DFT results

When Al4Te2SeS (P3m1, no. 156) is calculated with r2SCAN+D3(BJ)-ATM+SOC, the unit-cell volume is 218.6 Å³ and the number of formula units Z is 1.

When Ge2SbTe2 (R3m, no. 160) is calculated with r2SCAN+D4, the cell volume (hexagonal axes, Z = 6) is 858.6 Å³.

When Fe2Co2As3S5 (P1, no. 1) is calculated with DFT (r2SCAN), the unit cell volume (12 atoms) is 171.1 Å³.

We ran HISS on Al3CuNi2 (Cmmm, no. 65) and found that its volume of the conventional unit cell is 144.6 Å³ and its number of atoms in the cell is 12.